{"compound": "1T-PdTe₂", "method": "HSE06 hybrid DFT", "lowest optical phonon at the zone centre (negative if imaginary) [cm⁻¹]": 63.63}
{"compound": "triclinic manganese hafnium vanadium oxide MnHfV₂O₆", "space_group": "No. 1", "method": "r2SCAN + spin-orbit coupling", "spin magnetisation [T]": 0.11}
{"compound": "langasite-type Ba₃Ga₃O₁₄Si₂Ta", "system": "p-type carriers", "method": "r2SCAN + spin-orbit coupling", "remark": "The holes are so heavy that they may hop rather than move in bands, which the calculation assumes", "highest power factor over relaxation time (300 K) [×10¹⁰ W/(m K² s)]": 7.0, "highest power factor over relaxation time (600 K) [×10¹⁰ W/(m K² s)]": 7.2, "highest power factor over relaxation time (900 K) [×10¹⁰ W/(m K² s)]": 7.2}
{"compound": "cassiterite (O₂Sn)", "system": "Ca_{Sn}", "method": "PBE0", "transition level above valence band (+1/0) [eV]": 0.68, "transition level above valence band (0/-1) [eV]": 1.28, "transition level above valence band (-1/-2) [eV]": 1.55}
{"compound": "Mo5RhAl2", "space_group": "P-4m2", "method": "HISS", "calculated band gap [eV]": 0.0}
{"compound": "Cd4Te2SeS", "space_group": "I-42m", "system": "holes", "method": "r2SCAN + spin-orbit coupling", "remark": "The undoped crystal's own electrons and holes change the coefficient by 10 μV/K or more up to 10¹⁸ per cm³ at 900 K, and the second set's often at heavier doping and lower temperature too. Those values hang on the gap, and on giving electrons and holes the same relaxation time. r2SCAN usually makes a gap too narrow. HSE06 gives these bands a gap of 1.16 eV", "Seebeck coefficient at 900 K (doping 1e+18 per cm³) [μV/K]": 494, "Seebeck coefficient at 900 K (doping 1e+19 per cm³) [μV/K]": 452, "Seebeck coefficient at 900 K (doping 1e+20 per cm³) [μV/K]": 269, "Seebeck coefficient at 900 K (doping 1e+21 per cm³) [μV/K]": 126}
{"compound": "triclinic In₁₇Mo₂O₃₆PaTc", "space_group": "No. 1", "method": "r2SCAN meta-GGA", "energy of formation [eV per atom]": -2.0}
{"compound": "LaYAu2", "space_group": "P4/mmm", "method": "r2SCAN meta-GGA", "unscreened plasma energy of free electrons [eV]": 5.05, "least unscreened plasma energy over polarisations [eV]": 4.82, "lowest plasmon [eV]": 11.78, "plasmonic quality −ε1/ε2 at 633 nm": 0.24, "sunlight absorbed by an opaque piece [%]": 39, "daylight through a 10 nm film [%]": 32}
{"compound": "monoclinic francium aluminum selenide FrAlSe₂", "space_group": "No. 15", "method": "r2SCAN+rVV10", "field gradient Vzz (Se) [×10²¹ V/m²]": -14.0, "field gradient's asymmetry (Se)": 0.19}
{"compound": "orthorhombic Al₂In₂P₃Sb", "space_group": "No. 38", "method": "HSE06 hybrid DFT", "calculated smallest direct gap [eV]": 1.278}
{"compound": "SrMgSb2", "space_group": "P4/nmm", "method": "r2SCAN+rVV10", "energy of formation [eV per atom]": -0.9}
{"compound": "rhombohedral Ge₂N₂O₂Zn", "space_group": "No. 166", "method": "HSE06+D3", "net moment [μB per atom]": 0.0}
{"compound": "hexagonal Ho-Ir-In compound HoIrIn", "space_group": "No. 189", "method": "r2SCAN meta-GGA", "absorption of a small sphere in water (400 to 700 nm) [μm²/μm³]": 15, "absorption of a small sphere in water (700 to 1350 nm) [μm²/μm³]": 5.4}
{"compound": "cubic francium potassium arsenide FrK₂As", "space_group": "No. 225", "system": "(210) face", "method": "r2SCAN meta-GGA", "remark": "perhaps lowered by a distortion", "surface energy [J/m²]": 0.2}
{"compound": "cubic Nb-Mn-Ga compound NbMn₄Ga", "space_group": "No. 216", "method": "r2SCAN meta-GGA", "log moment slope with log volume": 2.24, "hydrostatic bulk modulus [GPa]": 114}
{"compound": "orthorhombic As₂TeY₃", "space_group": "No. 71", "system": "spin-orbit: if heavy", "method": "the bands' velocities (r2SCAN, with PBEsol's spin-orbit correction)", "plasma energy in r2SCAN, with any correction for spin-orbit coupling [eV]": 4.02}
{"compound": "Li3NbTe4", "space_group": "P-43m", "method": "r2SCAN+rVV10", "volume [Å³ per atom]": 35}
{"compound": "beta-Na₃PS₄", "method": "r2SCAN meta-GGA", "highest polar longitudinal frequency [cm-1]": 557}
{"compound": "tetragonal tungsten molybdenum platinum nitride WMo₂PtN", "space_group": "No. 123", "method": "r2SCAN meta-GGA", "electrons per atom (filled shells, W 5d)": 4.7, "band centre from the Fermi level (filled shells, W 5d) [eV]": -3.19, "electrons per atom (filled shells, Mo 4d)": 5.0, "band centre from the Fermi level (filled shells, Mo 4d) [eV]": -2.94, "electrons per atom (filled shells, Pt 5d)": 8.8, "band centre from the Fermi level (filled shells, Pt 5d) [eV]": -3.96}
{"compound": "Zr6BSb2", "space_group": "P-62m", "system": "121Sb Mössbauer spectrum", "method": "r2SCAN meta-GGA", "isomer shift against InSb (Sb) [mm/s]": 2.22, "quadrupole coupling (Sb) [mm/s]": -0.24, "field gradient Vzz (Sb) [×10²¹ V/m²]": 0.55, "field gradient's asymmetry (Sb)": 0.00}
{"compound": "monoclinic BrCd₂Cl₃F₂K₂", "space_group": "No. 6", "method": "HSE06 hybrid DFT", "volume [Å³ per atom]": 28}
{"compound": "orthorhombic InSbTeZn", "space_group": "No. 31", "method": "r2SCAN+rVV10", "bulk modulus [GPa]": 47}
{"compound": "monoclinic Ge₁₁O₂₄Pd", "space_group": "No. 5", "method": "r2SCANh", "calculated band gap with spin-orbit coupling [eV]": 3.25, "density [g/cm³]": 6.51, "energy above competing phases [meV/atom]": 42}
{"compound": "hexagonal Al₄C₂SeSn", "space_group": "No. 187", "system": "on the lattice of Sc4SnC2Se", "method": "MN15-L", "density of states within about 0.2 eV of the Fermi level [states/eV per atom]": 0.199}
{"compound": "cubic magnesium silver phosphide MgAgP", "space_group": "No. 216", "method": "r2SCAN meta-GGA", "density [g/cm³]": 4.84, "cohesive energy [eV/atom]": 2.86, "states at Fermi level [per eV per atom]": 0.006}
{"compound": "monoclinic HfMo₂O₈", "space_group": "No. 15", "system": "-3% uniaxial strain along [100]", "method": "DFT (PBEsol)", "remark": "without LO-TO splitting", "top optical phonon [cm⁻¹]": 1012}
{"compound": "orthorhombic Nb-V-Pd compound Nb₃V₅Pd", "space_group": "No. 44", "method": "DFT (PBEsol)", "volume [Å³ per atom]": 15}
{"compound": "a-ZrO₂–crystalline MoTaC₂ interface, interfacial oxygen 7 nm⁻²", "method": "r2SCAN meta-GGA", "remark": "a learned potential made the glass", "work function of the parted electrode [eV]": 5.674}
{"compound": "Ruddlesden-Popper Ca₄Mn₃O₁₀", "method": "r2SCAN+U", "distance to the next valence band of its spin [eV]": 0.00}
{"compound": "BaIn2P2", "space_group": "P21/m", "method": "r2SCAN+rVV10", "rms displacement along one axis at 0 K (Ba) [Å]": 0.041, "rms displacement along one axis at 0 K (In) [Å]": 0.040, "rms displacement along one axis at 0 K (P) [Å]": 0.052}
{"compound": "Sr3SiO", "space_group": "Pnma", "method": "r2SCAN+rVV10 and r2SCAN", "electron Frohlich coupling": 0.462, "electron polaron binding [meV]": 15, "electron polaron mass [m_e]": 0.18, "hole Frohlich coupling": 0.515, "hole polaron binding [meV]": 17, "hole polaron mass [m_e]": 0.22}
{"compound": "ZrTiTe4", "space_group": "P2/m", "system": "+2.4% biaxial strain in the (100) plane", "method": "HSE06+D3(BJ)", "calculated band gap [eV]": 0.0}